Computed values

## Hf3Ge2(100) [P4/mbm] deposited on SnO2(100) [P4_2/mnm]
r2SCAN+rVV10 results
remark: this method failed a lab check: work of separation
work of separation W_sep: 3.79 J/m2

## TiSi2(021) [Cmcm] deposited on SnS(100) [Pnma]
r2SCAN+rVV10 results
remark: this method failed a lab check: work of separation
work of separation W_sep: 0.61 J/m2